Computed values

RbIrBiO6 [P312] by r2SCAN meta-GGA => unit cell volume 162.3 Å³, number of formula units Z 1
TeO2 [C2, #5] by r2SCAN meta-GGA (remark: doubtful: it relaxed to a cell whose proportions differ from the given one's by over 8%) => unit cell volume 188.2 Å³, number of atoms in the cell 12
intermetallic Mn3Ru [P4/mmm, #123] by r2SCAN meta-GGA => unit cell volume 55.52 Å³, number of formula units Z 1, volume per atom 13.88 Å³
NbW2S3Te3 [Cm, #8] by r2SCAN+D3(BJ) => unit cell volume 407.4 Å³, number of formula units Z 2, volume per atom 22.63 Å³
intermetallic PdIn2 [I4/mmm, #139] by r2SCAN meta-GGA => unit cell volume (Z = 2) 118.9 Å³, volume per atom 19.81 Å³
Cu3Ni2VO6 [C2/m] by r2SCAN meta-GGA => unit cell volume (Z = 2) 256.6 Å³, volume per atom 10.69 Å³
B2 TiZn [Pm-3m] by r2SCAN meta-GGA => unit cell volume 30.42 Å³, number of formula units Z 1
GePb2 [P3m1, #156] by r2SCAN meta-GGA => unit cell volume 421.9 Å³, number of formula units Z 4, volume per atom 35.16 Å³
intermetallic MgIn3 [Pm-3m, #221] by r2SCAN+rVV10 => unit cell volume (Z = 1) 95.52 Å³
Ti2CoRuPt2Al2 [C222] by DFT (PBEsol) => unit cell volume (Z = 2) 221.7 Å³
CuHg2GaTeS3 [P1, #1] by DFT-LDA => unit cell volume (Z = 1) 183.5 Å³, volume per atom 22.93 Å³
SrAg2TeS [Cmcm, #63] by PET-MAD-S 1.6+D3(BJ) (machine-learned potential) => unit cell volume (20 atoms) 503.0 Å³
magnesium beryllium selenide (Mg3BeSe4) [P-43m, #215] by DFT (PBEsol) => unit cell volume (Z = 1) 188.6 Å³
intermetallic CoPt2Cu2 [R3m, #160] by DFT (PBEsol) => unit cell volume (hexagonal axes) 194.1 Å³, number of formula units Z 3
Al3PAs2 [P-3m1, #164] by LAK => unit cell volume (6 atoms) 105.5 Å³
intermetallic WMn2Al [Fm-3m, #225] by r2SCAN meta-GGA (remark: doubtful) => unit cell volume 226.6 Å³, number of formula units Z 4
Y2GeTe4 [P2/c, #13] by r2SCAN+rVV10 => unit cell volume (14 atoms) 455.1 Å³
MgCu2SiSe3Te [Cm, #8] by DFT (PBEsol) => unit cell volume (Z = 2) 365.8 Å³
C6H3I3 [P212121] by rVV10 => unit cell volume 873.0 Å³, number of formula units Z 4
rutile-type SiO2 by BKS (force field) => unit cell volume (6 atoms) 45.75 Å³
intermetallic ScPd5Al4 [P4/mmm, #123] by DFT (PBEsol) => unit cell volume 147.2 Å³, number of atoms in the cell 10
BaNa2SiS3Se [P1, #1] by MACE-MPA-0 (machine-learned potential) => unit cell volume 207.3 Å³, number of formula units Z 1
MnRuPt8 [P4/m] by r2SCAN meta-GGA => unit cell volume (Z = 1) 149.9 Å³
PbSnCSe [R3m, #160] by rev-vdW-DF2 => unit cell volume (hexagonal axes, 12 atoms) 310.6 Å³, volume per atom 25.89 Å³
In4GaP5 [R3m] by DFT (PBE) => unit cell volume (hexagonal axes) 760.3 Å³, number of formula units Z 3
Sr2AsCl [R-3m, #166] by r2SCAN meta-GGA => unit cell volume (hexagonal axes, Z = 3) 375.5 Å³
Cd2SiTe2Se2 [C2] by r2SCAN+rVV10 => unit cell volume 407.8 Å³, number of atoms in the cell 14
hexagonal close-packed Tb by PBE+D3 => unit cell volume (2 atoms) 61.86 Å³, volume per atom 30.93 Å³
Cr3C2N [P-62m, #189] by PET-MAD-S 1.6 (machine-learned potential) => unit cell volume 48.74 Å³, number of atoms in the cell 6
CoAgSi2As2 [R3m, #160] by MACE-MPA-0 (machine-learned potential) => unit cell volume (hexagonal axes, 18 atoms) 308.2 Å³, volume per atom 17.12 Å³
TlCrCl3 [C2/c] by r2SCAN+U => unit cell volume (Z = 4) 525.8 Å³, volume per atom 26.29 Å³
Cs2SrCaBr6 [Fm-3m] by DFT (PBEsol) => unit cell volume 1533 Å³, number of atoms in the cell 40